| Crystal | Symmetry | Functional | Colour CIELAB (L*) | Colour CIELAB (a*) | Colour CIELAB (b*) | Colour CIELAB (C*) |
|---|---|---|---|---|---|---|
| Pt2TaAl | P4/mmm | DFT (r2SCAN) | 75 | 4 | 6 | 7 |
| MgPt4Cu3 | Pmma | DFT (r2SCAN) | 82 | 1 | 2 | 3 |